First-principles data

r²SCAN predicts that TiRhSi (space group Pnma) has a reflectance at a wavelength of 450 nm of 52 %, a reflectance at a wavelength of 550 nm of 54 %, a reflectance at a wavelength of 633 nm of 56 % and a reflectance at a wavelength of 650 nm of 56 %.
r²SCAN gives tetragonal Ca5Zn4Ga (space group P4/mmm, no. 123) a reflectance at a wavelength of 450 nm of 58 %, a reflectance at a wavelength of 550 nm of 55 %, a reflectance at a wavelength of 633 nm of 49 % and a reflectance at a wavelength of 650 nm of 51 %.